Simulation summary

scheelite GeHfO4 | DFT-PBE | unit-cell volume (24 atoms): 253.1 Å³ | volume per atom: 10.55 Å³
Sr2OTe in Cmcm | DFT-PBEsol | unit-cell volume (16 atoms): 443.4 Å³
gamma-N4Si3 | AM05 | unit-cell volume (56 atoms): 463.6 Å³
PtAu2 in I4/mmm | DFT-r2SCAN | unit-cell volume: 100.2 Å³ | number of atoms in the cell: 6
B13P2 in R-3m | DFT-r2SCAN | unit-cell volume (hexagonal axes): 403.9 Å³ | number of atoms in the cell: 45
SiTaZr in I4/mmm | PET-OMAD-S (machine-learned potential) | unit-cell volume (12 atoms): 213.2 Å³ | volume per atom: 17.77 Å³
ordered Mg0.75Hg0.25Se in Cm | DFT-r2SCAN | unit-cell volume (16 atoms): 433.5 Å³
AlO6Pb2Ta in Fm-3m | Hartree-Fock | unit-cell volume: 489.2 Å³ | number of formula units Z: 4
Si6CGe5 in P3m1 | PET-MAD-S 1.6 (machine-learned potential) | unit-cell volume: 233.3 Å³ | number of atoms in the cell: 12 | volume per atom: 19.44 Å³
O3PbZr in Imma | MACE-MPA-0 (machine-learned potential) | unit-cell volume (20 atoms): 292.6 Å³
Sc6Co2Si in Immm | DFT-r2SCAN | unit-cell volume: 684.4 Å³ | number of atoms in the cell: 36
calcite CaCO3 in R-3c | DFT-HSE06 | unit-cell volume (hexagonal axes): 373.4 Å³ | number of formula units Z: 6
F5Nb in C2/m | rev-vdW-DF2 | unit-cell volume: 702.7 Å³ | number of atoms in the cell: 48 | volume per atom: 14.64 Å³
Ga2Hf6O in Fm-3m | DFT-r2SCAN | unit-cell volume (Z = 4): 654.8 Å³
CsI5NiRb in Imm2 | PET-OMat-S (machine-learned potential) | unit-cell volume: 731.5 Å³ | number of formula units Z: 2 | volume per atom: 45.72 Å³
AgAu2In3Sn6 in Cm | MACE-MPA-0 (machine-learned potential) | unit-cell volume (Z = 2): 611.1 Å³
AsIn4N3 in P3m1 | DFT-r2SCAN | unit-cell volume: 146.1 Å³ | number of atoms in the cell: 8
Cu4HfSe4 in P-43m | DFT-r2SCAN | unit-cell volume: 185.8 Å³ | number of formula units Z: 1
Cd2InLiMgS6Zn in P2/m | r2SCAN+rVV10 | unit-cell volume: 549.6 Å³ | number of atoms in the cell: 24
Al3CuO6 in R3 | r2SCAN+U | unit-cell volume (hexagonal axes): 262.5 Å³ | number of formula units Z: 3
Fe2La3N6 in I4/mmm | PET-OMat-S (machine-learned potential) | unit-cell volume: 296.3 Å³ | number of atoms in the cell: 22
NaPu2F8 in P-1 | r2SCAN+U | unit-cell volume: 151.4 Å³ | number of atoms in the cell: 11
ordered Mg0.25Cd0.75Se0.25S0.25Te0.5 in Cm | DFT (LDA) | unit-cell volume (16 atoms): 464.8 Å³
CsMo2O8Y in P2/c | DFT-r2SCAN | unit-cell volume (Z = 2): 388.6 Å³
MnFeAlB2 in C2/m | SevenNet-l3i5 (machine-learned potential) | unit-cell volume (Z = 4): 182.5 Å³
C4Mo2TaW in P2/m | HISS+SOC | unit-cell volume: 82.00 Å³ | number of atoms in the cell: 8
AgSr2 in Pnnm | MS-PBEl | unit-cell volume (6 atoms): 272.2 Å³
Rb2ThB6O12 in R-3 | r2SCAN+rVV10 | unit-cell volume (hexagonal axes): 845.5 Å³ | number of formula units Z: 3 | volume per atom: 13.42 Å³
In4Bi3As in P-43m | DFT-PBEsol | unit-cell volume (8 atoms): 282.4 Å³
AgRb2Se4V in I-42m | r2SCAN+rVV10 | unit-cell volume (16 atoms): 443.4 Å³
Al4Cu2Fe in Fmmm | PET-OMat-S (machine-learned potential) | unit-cell volume: 395.1 Å³ | number of formula units Z: 4
O6Pb2RuSn in I4/m | DFT-PBE | unit-cell volume (20 atoms): 268.0 Å³